Task: estimate the r²SCAN result for Ti₄Al₃ in No. 191.
Answer: 450 nm reflectance 51 %, 550 nm reflectance 57 %, 633 nm reflectance 58 % and 650 nm reflectance 59 %

Q: What does r²SCAN+rVV10 give for amorphous B50Mg40Si10 oxide (remark: a learned potential made the glass)?
A: The c_v (harmonic, 500 K) is 1.15 kJ/(kg K) and the c_v (harmonic, 600 K) is 1.22 kJ/(kg K).

Q: What does r²SCAN+U+rVV10 give for NaV3Br8 in R-3m?
A: The magnetization M is 0.67 μB/atom.

Task: estimate the r²SCAN+rVV10 result for SrYAuSe₃ in No. 63.
Answer: hole effective mass along [100] 0.32 m0, effective mass of holes in the c direction 0.98 m0 and hole effective mass along the b axis 1.8 m0

Q: What does r²SCAN give for the B₂AsP (101) surface in No. 122 (top layer half a layer of B, then As, from the bulk band edges)?
A: The CBM depth below vacuum is 3.79 eV.

Task: estimate the r²SCAN result for Sr₄Cu₃Al in No. 25 (remark: metallic, and in good metals electrons carry most of the heat).
Answer: B/G ratio 2.56, longitudinal speed of sound 3.28 km s⁻¹, transverse wave speed c_T 1.66 km s⁻¹, average elastic wave velocity v_m 1.86 km s⁻¹, Debye temperature T_D 179 K and κ_min 0.38 W/mK

Task: estimate the MACE-MPA-0 (machine-learned potential) result for RhCu₄Al₅ in No. 12.
Answer: G_Hill 66.54 GPa, aggregate Young's modulus Y (VRH) 169.8 GPa, ν (Hill average) 0.276, longitudinal wave velocity of the polycrystalline aggregate 6.120 km s⁻¹, polycrystalline transverse sound velocity 3.403 km s⁻¹ and Θ_D (elastic) 465.7 K

Q: What does r²SCAN give for Li₃MnTi₂Se₆ in No. 2?
A: The electron DOS mass m_de is 2.0 m0, the effective DOS N_c (T = 300 K) is 7.3e+19 per cm³, the E(next same-spin CB) − E(lowest CB) is 0.02 eV, the effective hole mass is 2.0 m0, the hole density-of-states effective mass is 3.9 m0 and the effective density of states in the valence band at room temperature is 1.9e+20 per cm³.

Task: estimate the PBEsol result for InGaS₃ in No. 169 (+2% biaxial strain in the (0001) plane) (remark: doubtful: two programs disagree under PBEsol).
Answer: directionally averaged hole effective mass (harmonic mean) 1.678 m0

Task: estimate the HSE12s result for the (11-20) surface of NaRhS2 in P-3m1 (7.2 Å film).
Answer: E_vac − E_VBM 5.41 eV

Q: What does r²SCAN give for Cu₂CoGaSe₄ in No. 121 (remark: doubtful: it includes the strain energy of another functional's geometry)?
A: The formation energy per atom is -0.42 eV/atom.

Task: estimate the r²SCAN+rVV10 with HSE06 band edges result for R-3m Y2C(0001) on P3121 Te(10-10) (remark: this method failed a lab check: a barrier's change between two metals on one substrate).
Answer: Schottky barrier height for electrons 0.481 eV and Schottky barrier height for holes -0.0696 eV

Task: estimate the r²SCAN+rVV10 result for InIr₄Te₈ in No. 216.
Answer: ⟨q_Bader⟩(In) 0.66 e, ⟨q_Bader⟩(Ir) -0.36 e and ⟨q_Bader⟩(Te) 0.10 e

Task: estimate the r²SCAN+rVV10 result for LaCuMgTe₃ in No. 11.
Answer: elastic stiffness constant C44 25.1 GPa, elastic stiffness constant C55 24.9 GPa, elastic stiffness constant C66 31.9 GPa, elastic stiffness constant C15 -4.1 GPa, elastic stiffness constant C25 -2.4 GPa and elastic stiffness constant C35 -5.7 GPa

Task: estimate the r²SCAN+U result for Mn₂PuO₆ in No. 58.
Answer: magnitude of m_s(Mn) with SOC 3.37 μB, magnitude of m_s(Pu) with SOC 1.89 μB and total spin moment (SOC included) 9.89 μB per formula unit

Task: estimate the r²SCAN+rVV10 result for RbNdTe4 in P4/nbm (at 300 K).
Answer: phonon frequency below which 50% of the heat is carried for a grain size of 100 nm 38 cm-1 and phonon frequency below which 90% of the heat is carried for a grain size of 100 nm 79 cm-1

Q: What does r²SCAN+rVV10 give for Na2Pb3PuSe6 in C2/m?
A: The convex hull distance ΔE_hull is 8 meV per atom, the crystal binding energy relative to isolated atoms is 3.72 eV/atom and the ρ_calc is 7.04 g cm⁻³.

Task: estimate the r²SCAN result for Ni15Zn4Al in P4/mmm.
Answer: magnetization M 0.34 μB/atom

Q: What does r²SCAN+rVV10 shifted to the HSE06 gap give for C17H17FO2 in P-1?
A: The absorption threshold for vertical transitions at α = 1 μm⁻¹ is 3.74 eV, the theoretical absorption onset relative to the band gap is 0.12 eV, the absorption threshold for vertical transitions at α = 10 μm⁻¹ is 4.43 eV, the direct optical absorption coefficient α at λ = 589 nm is 0.00 per μm and the ideal solar cell efficiency for a 0.5 μm thick absorber with direct absorption only is 0.5 %.

Task: estimate the r²SCAN+U result for Sr₂Co(CO₃)F₅ in No. 14.
Answer: electron DOS mass m_de 26 m0, effective DOS N_c (T = 300 K) 3.3e+21 per cm³, energy of the next conduction band above the lowest one 0.00 eV, effective hole mass 7.9 m0, hole density-of-states effective mass 12 m0 and effective density of states in the valence band at room temperature 9.9e+20 per cm³

Q: What does r²SCAN with HSE06 band edges give for NiGe in contact with AlSb (001) (remark: this method failed a lab check: a barrier's change between two contacts on one III–V crystal; this method failed a lab check: a barrier's change between two nitrides or other such compounds on Si or Ge)?
A: The Schottky barrier height for electrons is 0.98 eV and the Schottky barrier height for holes is 0.59 eV.

Task: estimate the r²SCAN result for Sr₂CrN₃ in No. 2 (at 300 K).
Answer: lattice contribution to the thermal conductivity along a within one grain of size 100 nm 2.2 W/mK, b-axis lattice thermal conductivity of a single 100 nm grain 3.0 W/mK and lattice thermal conductivity κ_L of an individual 100 nm crystallite along the c axis 3.2 W/mK

Task: estimate the r²SCAN+rVV10 with HSE06 band edges result for cubic Si (111) grown on orthorhombic Si₂N₂O (010).
Answer: valence band lineup (Si measured from Si₂N₂O) 2.36 eV and conduction band lineup (Si measured from Si₂N₂O) -3.18 eV

Task: estimate the r²SCAN+U result for Li₃BiMnO₆ in No. 5.
Answer: Bi 6s electron count per atom (filled states) 1.0, normalized first moment of the occupied Bi 6s projected density of states about the VBM -8.39 eV, Bi 6p electron count per atom (filled states) 1.1, normalized first moment of the occupied Bi 6p projected density of states about the VBM -3.72 eV, Mn 3d electron count per atom (filled states) 4.8 and normalized first moment of the occupied Mn 3d projected density of states about the VBM -3.26 eV